First-principles data

| Compound | Symmetry | Case | Theory | Remark | Formation energy E$_f$ [eV] |
|---|---|---|---|---|---|
| monoclinic CsKO (cesium potassium oxide) | C2/m | neutral potassium monovacancy, vs. pure elements, 36 atoms/cell | HSE06 hybrid DFT | doubtful: it includes the strain energy of another functional's geometry | 2.39 |